Computed values

orthorhombic Tl2FeCl3F (space group #71) / r2SCAN+U+rVV10 / energy above the ground-state hull: 0.0 meV per atom / mass density: 5.90 g/cm^3 / SOC-corrected formation energy: -1.430 eV per atom
K5AlW6O22 (space group C2) / DFT-r2SCAN / energy above the ground-state hull: 11 meV per atom / cohesive energy Ec: 5.92 eV per atom / mass density: 5.30 g/cm^3 / SOC-corrected formation energy: -2.434 eV per atom
monoclinic GdLu3S6 (space group #11) / DFT-r2SCAN / energy above the ground-state hull: 3 meV per atom / cohesive energy Ec: 5.81 eV per atom / mass density: 6.54 g/cm^3
C8H3Br2NO2 (space group P-1) / r2SCAN+rVV10 / energy above the ground-state hull: 243 meV per atom / cohesive energy Ec: 5.32 eV per atom / mass density: 2.39 g/cm^3
monoclinic VO2 (space group #15) / r2SCAN+U / energy above the ground-state hull: 66 meV per atom / mass density: 4.06 g/cm^3; vs measured: VO2 (monoclinic, P21/c): density 4.65 g/cm³ (X-ray density)
Cs3SbO4 (space group Pnma) / r2SCAN+rVV10 / energy above the ground-state hull: 0.0 meV per atom / cohesive energy Ec: 3.84 eV per atom / mass density: 4.89 g/cm^3 / SOC-corrected formation energy: -1.766 eV per atom
Rb3K3PuBr8 (space group R-3m) / r2SCAN+U / energy above the ground-state hull: 0.0 meV per atom / mass density: 3.40 g/cm^3
trigonal AgNiFeF6 (space group #163) / r2SCAN+U / energy above the ground-state hull: 34 meV per atom / mass density: 4.55 g/cm^3
SrPb3F8 (space group I4/mmm) / DFT-r2SCAN / energy above the ground-state hull: 0.0 meV per atom / cohesive energy Ec: 4.42 eV per atom / mass density: 7.00 g/cm^3 / SOC-corrected formation energy: -2.882 eV per atom
Ba3NpZr2O9 (space group P-3m1) / r2SCAN+U / energy above the ground-state hull: 19 meV per atom / mass density: 6.87 g/cm^3
C7H15NO5 (space group P21) / r2SCAN+rVV10 / energy above the ground-state hull: 114 meV per atom / cohesive energy Ec: 4.39 eV per atom / mass density: 1.59 g/cm^3
Cs2NbTe3 (space group Cmcm) / r2SCAN+rVV10 / energy above the ground-state hull: 57 meV per atom / cohesive energy Ec: 3.58 eV per atom / mass density: 4.81 g/cm^3 / SOC-corrected formation energy: -0.938 eV per atom
trigonal LiAc3Ti2O9 (space group #164) / DFT-r2SCAN / energy above the ground-state hull: 0.0 meV per atom / cohesive energy Ec: 6.65 eV per atom / mass density: 8.23 g/cm^3 / SOC-corrected formation energy: -3.510 eV per atom
Bi2GaAlO6 (space group P21/c) / DFT-r2SCAN / energy above the ground-state hull: 80 meV per atom / cohesive energy Ec: 4.74 eV per atom / mass density: 9.02 g/cm^3 / SOC-corrected formation energy: -1.829 eV per atom
C14H10CoN8O2 (space group C2/m) / r2SCAN+rVV10 / energy above the ground-state hull: 367 meV per atom / cohesive energy Ec: 5.09 eV per atom / mass density: 1.64 g/cm^3
tetragonal GeSi2As4 (space group #121) / DFT-r2SCAN / energy above the ground-state hull: 70 meV per atom / cohesive energy Ec: 3.56 eV per atom / mass density: 4.55 g/cm^3
rhombohedral Li3PuCl8 (space group #166) / r2SCAN+rVV10 / energy above the ground-state hull: 102 meV per atom / cohesive energy Ec: 3.46 eV per atom / mass density: 3.28 g/cm^3 / SOC-corrected formation energy: -1.898 eV per atom
tetragonal RbScPb (space group #129) / DFT-r2SCAN / energy above the ground-state hull: 15 meV per atom / cohesive energy Ec: 2.93 eV per atom / mass density: 4.94 g/cm^3 / SOC-corrected formation energy: -0.420 eV per atom
Rb2HgAuI6 (space group C2/m) / r2SCAN+rVV10 / energy above the ground-state hull: 41 meV per atom / cohesive energy Ec: 2.28 eV per atom / mass density: 5.38 g/cm^3 / SOC-corrected formation energy: -0.776 eV per atom
monoclinic Zn3GeF8 (space group #8) / DFT-r2SCAN / energy above the ground-state hull: 109 meV per atom / cohesive energy Ec: 3.67 eV per atom / mass density: 3.82 g/cm^3
Er2Te5O13 (space group P-1) / r2SCAN+rVV10 (remark: 4f levels left out) / energy above the ground-state hull: 5 meV per atom / mass density: 6.63 g/cm^3 / SOC-corrected formation energy: -1.921 eV per atom
orthorhombic Mg2TeS4 (space group #43) / DFT-r2SCAN / energy above the ground-state hull: 92 meV per atom / cohesive energy Ec: 3.37 eV per atom / mass density: 3.35 g/cm^3 / SOC-corrected formation energy: -0.860 eV per atom
K2TlAgBr5 (space group Cmc21) / r2SCAN+rVV10 / energy above the ground-state hull: 47 meV per atom / cohesive energy Ec: 2.83 eV per atom / mass density: 4.69 g/cm^3 / SOC-corrected formation energy: -1.169 eV per atom
Cu2SnCl6 (space group R-3) / r2SCAN+rVV10 / energy above the ground-state hull: 0.0 meV per atom / cohesive energy Ec: 3.14 eV per atom / mass density: 3.78 g/cm^3 / SOC-corrected formation energy: -0.956 eV per atom
orthorhombic Ba2AlSbS5 (space group #62) / r2SCAN+rVV10 / energy above the ground-state hull: 0.0 meV per atom / cohesive energy Ec: 4.59 eV per atom / mass density: 4.01 g/cm^3 / SOC-corrected formation energy: -1.654 eV per atom
trigonal Li2SiF6 (space group #150) / DFT-r2SCAN / energy above the ground-state hull: 0.0 meV per atom / cohesive energy Ec: 4.84 eV per atom / mass density: 2.99 g/cm^3; vs measured: density 2.8 g/cm³ (hexagonal)
trigonal Cs3SrMn2Cl9 (space group #164) / r2SCAN+U+rVV10 / energy above the ground-state hull: 13 meV per atom / mass density: 3.49 g/cm^3
orthorhombic Nb2AsS10 (space group #18) / r2SCAN+rVV10 / energy above the ground-state hull: 37 meV per atom / cohesive energy Ec: 4.24 eV per atom / mass density: 2.91 g/cm^3
SrPd(PO4)2 (space group P-3) / DFT-r2SCAN / energy above the ground-state hull: 20 meV per atom / cohesive energy Ec: 5.10 eV per atom / mass density: 4.41 g/cm^3
trigonal RbPtIrO6 (space group #149) / DFT-r2SCAN / energy above the ground-state hull: 43 meV per atom / cohesive energy Ec: 4.24 eV per atom / mass density: 6.37 g/cm^3 / SOC-corrected formation energy: -0.876 eV per atom
KAgNiCl6 (space group P312) / r2SCAN+U+rVV10 / energy above the ground-state hull: 80 meV per atom / mass density: 2.94 g/cm^3
tetragonal PaPuGe2O8 (space group #119) / DFT-r2SCAN / energy above the ground-state hull: 54 meV per atom / cohesive energy Ec: 6.13 eV per atom / mass density: 7.57 g/cm^3 / SOC-corrected formation energy: -2.790 eV per atom